Q: What does PBE+D3(BJ) give for rhombohedral antimony trisulfide (No. 166)?
A: The conventional cell volume (hexagonal axes) is 354.1 Å³ and the number of formula units Z is 3.

Q: What does MACE-MPA-0 (machine-learned potential) give for tetragonal Ca2SrPBi (No. 123)?
A: The conventional cell volume (Z = 1) is 161.4 Å³ and the volume per atom is 32.29 Å³.

Task: estimate the PBEsol result for monoclinic Al2In6P2Sb5As (No. 8).
Answer: conventional cell volume 956.4 Å³ and number of formula units Z 2

Task: estimate the r²SCAN result for trigonal Cu2GaAlO4 (No. 164).
Answer: conventional cell volume (8 atoms) 83.12 Å³

Q: What does PBE give for B2 NiGa?
A: The conventional cell volume (Z = 1) is 24.92 Å³ and the volume per atom is 12.46 Å³.

Task: estimate the r²SCAN result for cubic indium (No. 229).
Answer: conventional cell volume (2 atoms) 53.14 Å³

Task: estimate the r²SCAN result for triclinic Mg2Pd5Pt4 (No. 2).
Answer: conventional cell volume (Z = 1) 167.3 Å³

Q: What does r²SCAN give for thiospinel MnSc2S4?
A: The conventional cell volume (56 atoms) is 1193 Å³ and the volume per atom is 21.30 Å³.

Q: What does r²SCAN give for cubic Ba2AcBiO6 (No. 225)?
A: The conventional cell volume (40 atoms) is 722.4 Å³.

Q: What does r²SCAN give for MgTi2CN2 (P-3m1)?
A: The conventional cell volume (30 atoms) is 297.0 Å³.

Q: What does PBEsol+U give for zavaritskite (BiOF) (P4/nmm)?
A: The conventional cell volume (6 atoms) is 90.54 Å³.

Task: estimate the optB88-vdW result for tetragonal TaAl4 (No. 87).
Answer: conventional cell volume 164.5 Å³ and number of formula units Z 2